- Ba2AgMg (Amm2): SevenNet-l3i5 (machine-learned potential) volume 43 Å³/atom